Formula  Symmetry  Functional  Result
Cl2H2Th  R-3m  r2SCAN+rVV10  single-layer ionisation potential 7.64 eV; single-layer electron affinity 4.23 eV; overall nucleus-to-nucleus thickness of the 2D sheet 4.09 angstrom; layer strain upon isolation from the bulk 0.0 %; d_interlayer (bulk) 7.65 angstrom; shortest distance between atoms in adjacent layers 3.57 angstrom
F4MnSn  C2  r2SCAN+U+rVV10  single-layer ionisation potential 5.86 eV; single-layer electron affinity 1.60 eV; net moment μ_net of the free-standing layer 0.00 μB per formula unit; overall nucleus-to-nucleus thickness of the 2D sheet 4.91 angstrom; d_interlayer (bulk) 6.27 angstrom; shortest distance between atoms in adjacent layers 2.59 angstrom